Simulation summary

Task: estimate the r²SCAN result for K2HfTe3O12 (R-3m).
Answer: potassium electric field gradient (Vzz) -0.22 ×10²¹ V/m², ηQ(K) 0.00, abs(CQ) for K 0.316 MHz, highest-frequency K NQR line 0.158 MHz, hafnium electric field gradient (Vzz) -7.82 ×10²¹ V/m² and ηQ(Hf) 0.00